Simulation summary

compound & symmetry & case & functional & remark & result & expt. \\
\hline
C$_{16}$H$_{17}$NO$_4$S$_2$ & P$\bar{1}$ & - & HSE06 & - & calculated electronic band gap 3.07 eV & - \\
SrP$_2$ & P2$_1$/c & neutral Sr vacancy, Wyckoff 2a, (x, y, z) = (0, 0, 0), Sr-rich chemical potentials & r²SCAN & - & energy of formation with atoms fixed at their unrelaxed positions 4.28 eV; change in total magnetic moment 0.0 Bohr magnetons & - \\
sodium niobate & Pnma & - & r²SCAN & - & density ρ 4.22 g/cm3; formation energy with respect to competing phases 159 meV per atom; atomisation energy per atom 5.79 eV per atom & NaNbO3 (orthorhombic, Pbcm): density 4.55 g/cm³ \\
Sr$_4$ZnCdBi$_4$ & Cm & under biaxial strain of +2.4% in the (001) plane & HSE06 & - & calculated electronic band gap 0.31 eV & - \\
La$_5$Ni$_2$Al$_3$ & Cmcm & - & r²SCAN & - & C$_{11}$ 104 GPa; C$_{12}$ 28.9 GPa; C$_{13}$ 33.7 GPa; C$_{22}$ 87.0 GPa; C$_{23}$ 41.0 GPa; C$_{33}$ 75.1 GPa & - \\
K8TiP4 & Fd-3m & - & r2SCAN+rVV10 shifted to the HSE06 gap & - & optical absorption coefficient for vertical transitions at a wavelength of 589 nm 12 per μm; photovoltaic efficiency limit of a 0.5 μm film from direct optical transitions 21.7 % & - \\
W$_2$Rh$_9$Zn & P4/mmm & - & r²SCAN & - & W 5d PDOS per atom integrated over occupied states 4.7; centroid of the occupied W 5d PDOS (E$_F$ = 0) -3.63 eV; Rh 4d PDOS per atom integrated over occupied states 8.2; centroid of the occupied Rh 4d PDOS (E$_F$ = 0) -3.07 eV; Zn 3d PDOS per atom integrated over occupied states 10; centroid of the occupied Zn 3d PDOS (E$_F$ = 0) -7.00 eV & - \\
cesium chromium trichloride & C2/c & - & r2SCAN+U+rVV10 & - & magnetic transition temperature from mean-field theory (MFT) 181 K; Weiss constant θ -188 K & - \\
Ni$_2$GaS$_3$ & Cc & - & r²SCAN & - & d ln M/d ln V 1.24 & - \\
Cr$_2$MoRu & R$\bar{3}$m & fixed Cr$_2$MoFe cell & SCAN+rVV10 & - & electronic DOS in a window of about ±0.4 eV centered on the Fermi energy 1.254 states/eV per atom & - \\
magnesium thiochromite & Fd$\bar{3}$m & - & r²SCAN & - & conduction-band density-of-states effective mass 1.8 m0; effective DOS N$_c$ (T = 300 K) 6e+19 cm⁻³; energy distance to the next-lowest conduction band with the same spin orientation 0.00 eV; exchange splitting between the conduction band minima of the two spin channels 0.19 eV; hole effective mass m$_h$* 3.7 m0; valence band DOS mass 10 m0 & - \\
AlFe/a-Al$_2$O$_3$ & - & - & r²SCAN & a learned potential made the glass; this method failed a lab check: effective work function on HfO₂ & gate electrode EWF 3.638 eV & - \\